FeGaIrNi in F-43m, No. 216 by r²SCAN -> net moment 1.02 μB per atom
PbGe2O6 in P-31m by r²SCAN -> net moment 0.00 μB per atom
andradite (Ca3Fe2O12Si3) by vdW-DF3-opt2 (remark: in its own antiferromagnetic order) -> net moment 0.00 μB per atom
C4NbTi2W in I-4m2, No. 119 by r²SCAN -> net moment 0.00 μB per atom
Al2CaHf2O12Y2Zn in I-42d, No. 122 by HSEsol -> net moment 0.00 μB per atom
Cd4HgS5 in R3m, No. 160 by HSE -> net moment 0.00 μB per atom
Au3Ba8Pd in R-3m, No. 166 by r2SCAN+rVV10 -> net moment 0.10 μB per atom
HfMgMn2 in P4/mmm, No. 123 by r²SCAN (remark: the magnetic order is undecided) -> net moment 0.00 μB per atom
AuFeNb2 in P4/mmm, No. 123 by r²SCAN -> net moment 0.00 μB per atom
C2FeKO6 in R-3, No. 148 by r2SCAN+U -> net moment 0.00 μB per atom
CaLaSn in P4/nmm, No. 129 by r²SCAN -> net moment 0.34 μB per atom
Co2CuTi3 in P4/mmm, No. 123 by r2SCAN+SOC -> net moment 0.18 μB per atom
Cr2Ni9Al in P4/mmm by r²SCAN -> net moment 0.29 μB per atom
CoCrTa in Imma, No. 74 by r²SCAN -> net moment 0.00 μB per atom
Sc3BSe6 in P-1 by r2SCAN+rVV10 -> net moment 0.00 μB per atom
O9V4 in C2/m, No. 12 by r2SCAN+U -> net moment 0.15 μB per atom
BaSr3In2 in Pmc21 by r²SCAN -> net moment 0.00 μB per atom
Lu2RuO5 in P63/mmc by r²SCAN -> net moment 0.00 μB per atom
CaNpO4 in C2/m by r2SCAN+U -> net moment 0.17 μB per atom
Ba2NbO6Ru in Fm-3m, No. 225 by r²SCAN -> net moment 0.10 μB per atom
nantokite (copper(I) chloride) by optB86b-vdW -> net moment 0.00 μB per atom
B2BiHf4S in P-6m2, No. 187 by r²SCAN -> net moment 0.00 μB per atom
V3Fe in P4/mmm by r²SCAN -> net moment 0.08 μB per atom
FeLiO10Se4 in Pnc2, No. 30 by r2SCAN+U -> net moment 0.00 μB per atom